{"formula": "SnGa2MgAs4", "sg": "I-42m, No. 121", "case": "antisite Sn on the Ga sublattice", "xc": "DFT-HSE06", "transition level above valence band (+1/0) [eV]": 1.17, "transition level below conduction band (+1/0) [eV]": 0.00}
{"formula": "AlN (aluminum nitride)", "case": "complex formed by a S-on-N substitution and an Y-on-Al substitution", "xc": "DFT-r2SCAN", "remark": "at or just beyond a band edge in HSE06", "transition level above valence band (0/-1) [eV]": 4.95}
{"formula": "InCuGeSe4", "sg": "I-4, No. 82", "case": "Sn-on-In substitution", "xc": "r2SCAN+rVV10 with HSE06 band edges", "transition level above valence band (+1/0) [eV]": 1.28, "transition level below conduction band (+1/0) [eV]": 0.46, "transition level above valence band (0/-1) [eV]": 1.45, "transition level below conduction band (0/-1) [eV]": 0.28}
{"formula": "Ag2ZnSiS4", "sg": "Pc", "case": "Ag vacancy, site 2a at 0 0.15 0", "xc": "DD-RSH-CAM", "remark": "further charges may be stable", "transition level above valence band (+1/-1) [eV]": 0.38, "transition level below conduction band (+1/-1) [eV]": 3.16}
{"formula": "TaSr2N3", "sg": "Cmc21, No. 36", "case": "N monovacancy, Wyckoff position 8b at (0.14, 0.2, 0.53)", "xc": "DFT-HSE06", "remark": "further charges may be stable", "transition level above valence band (+2/+1) [eV]": 0.45, "transition level below conduction band (+2/+1) [eV]": 2.83, "transition level above valence band (+1/0) [eV]": 2.81, "transition level below conduction band (+1/0) [eV]": 0.47}
{"formula": "CsBF4", "sg": "Pnma", "case": "interstitial F", "xc": "DD-RSH-CAM", "transition level above valence band (+1/0) [eV]": 2.24, "transition level below conduction band (+1/0) [eV]": 12.69, "transition level above valence band (0/-1) [eV]": 7.52, "transition level below conduction band (0/-1) [eV]": 7.41}
{"formula": "α-W2La2O9", "case": "W monovacancy, lattice site 2i, frac. coords [0.22, 0.94, 0.27]", "xc": "r2SCAN with HSE06 band edges", "transition level above valence band (+1/-1) [eV]": 1.80, "transition level below conduction band (+1/-1) [eV]": 2.69, "transition level above valence band (-1/-2) [eV]": 2.24, "transition level below conduction band (-1/-2) [eV]": 2.25, "transition level above valence band (-2/-3) [eV]": 2.60, "transition level below conduction band (-2/-3) [eV]": 1.89}
{"formula": "PtTmSb", "sg": "F-43m, No. 216", "case": "Ge-on-Sb substitution", "xc": "r2SCAN with HSE06 band edges", "remark": "4f levels left out", "transition level above valence band (0/-1) [eV]": 0.01, "transition level below conduction band (0/-1) [eV]": 0.60}
{"formula": "Cd4TeSeS2", "sg": "I-42m", "case": "In on Cd's site", "xc": "r2SCAN+rVV10 with HSE06 band edges", "transition level above valence band (+1/0) [eV]": 1.57, "transition level below conduction band (+1/0) [eV]": 0.02}
{"formula": "beta-silicon nitride", "case": "complex formed by a Hf-on-Si substitution and O in an interstitial position", "xc": "DFT-r2SCAN", "transition level above valence band (0/-2) [eV]": 1.63}
{"formula": "double perovskite calcium magnesium tungstate", "case": "W monovacancy", "xc": "DD-RSH-CAM", "remark": "further charges may be stable", "transition level above valence band (+4/+2) [eV]": 1.82, "transition level below conduction band (+4/+2) [eV]": 4.33, "transition level above valence band (+2/0) [eV]": 3.24, "transition level below conduction band (+2/0) [eV]": 2.91, "transition level above valence band (0/-2) [eV]": 3.46, "transition level below conduction band (0/-2) [eV]": 2.69}
{"formula": "SmOF", "sg": "R-3m", "case": "F vacancy", "xc": "DD-RSH-CAM", "remark": "further charges may be stable; 4f levels left out", "transition level above valence band (+1/0) [eV]": 6.11, "transition level below conduction band (+1/0) [eV]": 1.89, "transition level above valence band (0/-1) [eV]": 6.70, "transition level below conduction band (0/-1) [eV]": 1.30}
{"formula": "Si (silicon)", "case": "complex formed by substitutional Sb and a Si interstitial", "xc": "DFT-r2SCAN", "remark": "Sb_Si–Si_i(+1) is lower with its parts further apart", "transition level above valence band (+2/+1) [eV]": 0.28, "transition level above valence band (+1/0) [eV]": 0.53}
{"formula": "amorphous ZrO2", "case": "interstitial H, mean over sites", "xc": "DFT-HSE06", "remark": "this method failed its lab check; a learned potential made the glass", "transition level above valence band (+1/-1) [eV]": 3.87, "transition level below conduction band (+1/-1) [eV]": 1.33}
{"formula": "CdGaPS", "sg": "R3m", "case": "P vacancy", "xc": "DFT-HSE06", "remark": "further charges may be stable", "transition level above valence band (-1/-2) [eV]": 1.99, "transition level below conduction band (-1/-2) [eV]": 0.14}
{"formula": "I-copper tungsten sulfide", "case": "S interstitial", "xc": "DFT-HSE06", "transition level above valence band (+1/0) [eV]": 0.23, "transition level below conduction band (+1/0) [eV]": 2.10}
{"formula": "AlZnON", "sg": "Pmc21, No. 26", "case": "antisite Al on the Zn sublattice", "xc": "DFT-HSE06", "transition level above valence band (+1/0) [eV]": 3.40, "transition level below conduction band (+1/0) [eV]": 0.05}
{"formula": "Pt2CuS4", "sg": "P2/m, No. 10", "case": "H in an interstitial position", "xc": "DFT-HSE06", "transition level above valence band (+1/0) [eV]": 0.89, "transition level below conduction band (+1/0) [eV]": 0.01}
{"formula": "Zn2GaO2N", "sg": "Cmc21", "case": "Ni on Zn's site", "xc": "DFT-HSE06", "remark": "further charges may be stable", "transition level above valence band (+1/0) [eV]": 0.69, "transition level below conduction band (+1/0) [eV]": 1.95}
{"formula": "X1-lanthanum oxyorthosilicate", "case": "Si monovacancy", "xc": "DFT-HSE06", "transition level above valence band (+3/+2) [eV]": 0.58, "transition level below conduction band (+3/+2) [eV]": 5.65, "transition level above valence band (+2/+1) [eV]": 1.49, "transition level below conduction band (+2/+1) [eV]": 4.74, "transition level above valence band (+1/0) [eV]": 1.51, "transition level below conduction band (+1/0) [eV]": 4.72}
{"formula": "T-yttrium tantalate", "case": "Ta interstitial", "xc": "r2SCAN with HSE06 band edges", "remark": "further charges may be stable", "transition level above valence band (+5/+4) [eV]": 2.78, "transition level below conduction band (+5/+4) [eV]": 3.27, "transition level above valence band (+4/+3) [eV]": 3.07, "transition level below conduction band (+4/+3) [eV]": 2.99, "transition level above valence band (+3/+1) [eV]": 3.81, "transition level below conduction band (+3/+1) [eV]": 2.24}
{"formula": "monoclinic hafnium oxide", "sg": "P21/c, No. 14", "case": "complex formed by a Mg-on-Hf substitution and a Mg-on-Hf substitution", "xc": "DFT-HSE06", "remark": "the host may rearrange around Mg_Hf–Mg_Hf(-1)", "transition level above valence band (-1/-2) [eV]": 1.54, "transition level below conduction band (-1/-2) [eV]": 4.15}
{"formula": "Sc3YO6", "sg": "P21/m, No. 11", "case": "O interstitial", "xc": "r2SCAN with HSE06 band edges", "remark": "further charges may be stable", "transition level above valence band (0/-2) [eV]": 2.23, "transition level below conduction band (0/-2) [eV]": 2.04}
{"formula": "AlTaO4 (aluminum tantalate)", "sg": "I41md, No. 109", "case": "antisite Ta on the Al sublattice", "xc": "r2SCAN with HSE06 band edges", "transition level above valence band (-1/-2) [eV]": 4.04}